First-principles data

r²SCAN gives Si: the Si(001) surface with 1 B, 2 P and 2 H added, and 2 Si removed, structure 9cba28 a ΔE vs. initial structure of -2.38 eV.